With HSE06, we obtain for K₄InIBr₄ [I4/m] (remark: doubtful: it includes the strain energy of another functional's geometry) a mixing enthalpy with respect to I4/m K₄InBr₅ and I4/m K₄InI₅ of 2.400 meV/atom.